Computed values

(10-14) TiNbC<sub>2</sub> surface (R-3m, #166) by DFT (r2SCAN) => workfunction 3.83 eV
BaSi (barium monosilicide) (Cmcm, #63) by DFT (PBEsol) (remark: doubtful) => electrical resistivity at 300 K 63.3 uOhm cm